Simulation summary

1. tetragonal USF (space group P4/nmm): DFT-HSE06 theoretical band gap 0.00 eV
2. W2V2Si3Ge (space group Pm): DFT-HSE06 theoretical band gap 0.00 eV
3. W-Pt-Pd compound W2PtPd3, (110)-oriented slab, roughly 9 angstroms thick, using the ordered phase's crystallographic axes: DFT-HSE06 theoretical band gap 0.00 eV
4. orthorhombic strontium plutonium oxide (Sr2PuO4) (space group Pbam): DFT-HSE06 theoretical band gap 3.49 eV